Calculated properties

ordered Cd₀.₅Mg₀.₅S₀.₅Se₀.₅ in Pm, No. 6 was studied in r²SCAN, where its average volume per atom equals 25.7 Å³/atom.
ordered Mg₀.₅Hg₀.₅Te in R3m, No. 160 was studied in HSE06, where its calculated energy gap equals 1.03 eV.
Within r2SCAN+rVV10, CuTlRbI₃ in Cmcm, No. 63 is found to have a principal component of the electric field gradient at the copper site of -2.62 ×10²¹ V/m², a copper electric field gradient (EFG) asymmetry parameter of 0.07, a magnitude of CQ(Cu) of 13.9 MHz and a max. NQR freq. (Cu) of 6.97 MHz.
C₁₈H₁₆ in P2₁/c, No. 14 was studied in r2SCAN+rVV10, where its b-axis hole mass mh,b equals 1.7 m_e.
Within PET-OMat-S (machine-learned potential), YScIn2N4 in R3m is found to have a formation enthalpy of -0.79 eV atom⁻¹.
Ba₃SSe₂ in Immm, No. 71 (+4.5% shear strain between [001] and [100]) was studied in TASK, where its calculated minimum direct band gap equals 3.572 eV.
Within r2SCAN+rVV10, a-(Al₂O₃)₀.₆₁₃(ZrO₂)₀.₃₀₆(TiO₂)₀.₀₈₁ (remark: a learned potential made the glass) is found to have a high-frequency dielectric constant ε∞ of 3.34 and a static dielectric constant of 11.7.
Within r²SCAN, Y3CuO6 in P-1 is found to have a single-crystal elastic constant C45 of 8.2 GPa, a single-crystal elastic constant C46 of -4.3 GPa and a single-crystal elastic constant C56 of -9.5 GPa.
Within Boltzmann transport at a constant relaxation time (r2SCAN's bands fitted to HSE06's, with spin-orbit coupling), TlK₂Sb in Fm3̄m, No. 225 (temperature: 300, bands: hse06, doping: 19) is found to have a CRTA Seebeck coefficient α at 300 K for 10¹⁹ cm⁻³ electron doping of -179 μV K⁻¹, a conductivity mass of electrons (n = 10¹⁹ cm⁻³, T = 300 K) of 0.13 m_e, a Fermi surface complexity factor at an electron concentration of 10¹⁹ cm⁻³ and 300 K of 4.6, a power factor S²σ at optimal electron doping at 300 K for a relaxation time of 10 fs of 7.1 μW/(cm K²), a maximum n-type power factor along the best axis at 300 K (τ = 10 fs) of 7.1 μW/(cm K²) and an n-type power factor anisotropy at 300 K (best-axis peak over worst-axis value at the same doping) of 1.0.
Al₂LiLu₃ in P4/mmm, No. 123 was studied in PBEsol, where its density of electronic states g(E) within roughly 0.2 eV on either side of the Fermi level equals 0.471 states/eV per atom, its G_VRH equals 35.27 GPa, its Hill-averaged Young's modulus equals 86.37 GPa, its elastic stiffness coefficient c11 equals 79.96 GPa, its elastic stiffness coefficient c12 equals 37.53 GPa and its elastic stiffness coefficient c13 equals 43.05 GPa.
CuNiTi in Cmcm, No. 63 (on the lattice of TiRhCu) was studied in PBEsol, where its mean nearest-neighbour distance equals 2.573 Å and its average Ni-site bond length (12 nearest neighbors) equals 2.683 Å.
Within Ziman's formula (on r2SCAN's electron-phonon coupling, with PBEsol's spin-orbit correction), ZrHfAsTe in R3m, No. 160 (spin-orbit: if heavy) is found to have a r2SCAN phonon-limited temperature coefficient of resistivity α at 300 K with any correction for spin-orbit coupling of 0.349 % per K.
Ir₂RhMg₃YGd₂ in Amm2, No. 38 was studied in r²SCAN, where its Gd 5d electron count per atom (filled states) equals 2.3, its occupied Gd 5d band centre relative to EF equals -2.60 eV, its Gd 4f electron count per atom (filled states) equals 7.1, its occupied Gd 4f band centre relative to EF equals -5.19 eV, its Y 4d electron count per atom (filled states) equals 2.1 and its occupied Y 4d band centre relative to EF equals -2.55 eV.
Within r2SCAN+rVV10, C₅H₅BrN₂ in P2₁/c, No. 14 is found to have a single-crystal elastic constant C11 of 28.5 GPa, a single-crystal elastic constant C12 of 6.8 GPa, a single-crystal elastic constant C13 of 7.9 GPa, a single-crystal elastic constant C22 of 13.9 GPa, a single-crystal elastic constant C23 of 10.7 GPa and a single-crystal elastic constant C33 of 18.6 GPa.
Within r2SCAN and PBEsol+U, CrAlLa₃S₇ in P2₁, No. 4 is found to have an electronic part of the relative permittivity (εel) of 7.43, a phonon contribution to the static permittivity of 12.1, a refractive index of 2.73, a birefringence δ of 0.022, a below-gap reflectance of 0.214 and an electronic part of the polarisability (αel) of 44.9 Å³ per formula unit.
Ba3Nb2MoO9 in P-3m1 was studied in r2SCAN+U, where its single-crystal elastic constant C11 equals 291 GPa, its single-crystal elastic constant C12 equals 105 GPa, its single-crystal elastic constant C13 equals 116 GPa, its single-crystal elastic constant C33 equals 284 GPa, its single-crystal elastic constant C44 equals 106 GPa and its single-crystal elastic constant C14 equals -15.2 GPa.
Within r²SCAN, ordered LiGaS₁.₅Se₀.₅ in C2, No. 5 is found to have a lowest zone-center optical phonon frequency (negative if imaginary) of 99.39 cm-1, a mean high-frequency relative permittivity of 4.769 and a polarization-averaged long-wavelength refractive index of 2.184.
RbCdAsF6 in P312 was studied in r²SCAN, where its energy above the convex hull equals 153 meV per atom, its cohesive energy per atom equals 3.50 eV atom⁻¹ and its calculated density equals 3.74 g/cm3.
Within r2SCAN+rVV10, a film of hexagonal gallium nitride (0001)A on SrN₆(001) is found to have a W_sep of 1.20 J m⁻², a smallest cross-interface atomic separation of 2.08 Å and an interfacial dipole of 0.0367 eV.
Within r²SCAN, Ga₂IrMgSr₂ in Ibam, No. 72 is found to have a σ_abs/V for a small spherical nanoparticle in water at λ = 400–700 nm of 22 μm²/μm³ and a σ_abs/V for a small spherical nanoparticle in water at λ = 700–1350 nm of 7.4 μm²/μm³.
TiRh4Zn2Ge in P4/mmm was studied in r²SCAN (remark: metallic, and in good metals electrons carry most of the heat), where its κe (Wiedemann–Franz, 300 K) equals 60 W/m-K, its Pugh ratio (K/G) equals 2.77, its longitudinal wave velocity equals 5.59 km s⁻¹, its vt equals 2.76 km s⁻¹, its average sound velocity equals 3.10 km s⁻¹, its θD equals 387 K and its glass limit of κ_lat equals 1.1 W/m-K.
Within r²SCAN, TiGe in Cmcm is found to have a G-modulus of 69.0 GPa, a Young's modulus of 177 GPa, a Poisson's ratio of 0.28, a calculated density of 6.26 g/cm3, a K of 133 GPa and an AU of 1.1. Experimentally, TiGe (orthorhombic, Pmm2) has a density of 5.86 g/cm³.
Within r²SCAN, Li2PtAl2 in R-3m is found to have an absorptive part of the interband relative permittivity at 3 eV of 4.1 and an absorptive part of the interband relative permittivity at 5 eV of 9.8.
Within HSE06, Ba₂HTeO₆ in P1, No. 1 is found to have a calculated Eg^dir of 2.51 eV and a calculated band gap with SOC of 2.42 eV.